| Crystal | Space group | Theory | Result |
|---|---|---|---|
| Hf3TiSn2C2 | P3m1, #156 | r²SCAN | ε2^inter(3 eV) 15; ε2^inter(5 eV) 12 |
| FrAlCl4 | Pnma, #62 | r2SCAN+rVV10 | formation energy per atom -2.12 eV/atom |
| Mg3PtBi | P21/m | r²SCAN | bulk modulus B 48 GPa |
| CaSc3Pt4 | P4/mmm | r²SCAN | shortest Sc–Pt bond length 2.74 angstrom; shortest Ca–Pt bond length 3.13 angstrom |